Rb2In4IClBr4 (Cmmm) was studied in DFT (PBEsol) (remark: doubtful: the cell and its end members may not have kept one structure), where its E_mix (ref. RbIn₂ClBr₂ and RbIn₂IBr₂, both I4/mmm) equals 7.491 meV per atom.